Crystal, Space group, System, Method, Site-averaged isomer shift δ_IS (rel. to Ir metal) [mm/s]
Y3Mg2Ir3Zn, "Amm2, orthorhombic", 193Ir Mössbauer spectroscopy, r2SCAN meta-GGA, 2.01
Ba2Ir3O10, "C2/m, monoclinic", 193Ir Mössbauer spectroscopy, r2SCAN meta-GGA, 0.11